Cs5CuO2S (P4/mmm, No. 123) was studied in r2SCAN+rVV10, where its conventional cell volume equals 310.1 Å³ and its number of formula units Z equals 1.
Within r2SCAN+rVV10, GeBi2Te4 (R3m, No. 160) is found to have a conventional cell volume (hexagonal axes) of 687.9 Å³, a number of atoms in the cell of 21 and a volume per atom of 32.76 Å³.
Within HSE, HfSi3C4 (P-4m2, No. 115) is found to have a conventional cell volume (Z = 1) of 92.57 Å³.
Within r2SCANh, Sr2OIBr (Ima2, No. 46) is found to have a conventional cell volume (20 atoms) of 603.0 Å³ and a volume per atom of 30.15 Å³.